compound & space group & system & theory & remark & surface energy [J/m²] \\
\hline
monoclinic Rb3GdHf2O4N2 (131) & #12 & - & r²SCAN & - & 0.58 \\
hexagonal ordered Ba1.5Sr1.5SbN (21-30) & #194 & - & r2SCAN+rVV10 & may be polar & 0.83 \\
Rh2O3(II)-type gallium(III) oxide (010) & - & 10.0 Å thick layer & r²SCAN & - & 1.75 \\
TiNiSb & F-43m & (331) surface & r²SCAN & - & 1.23 \\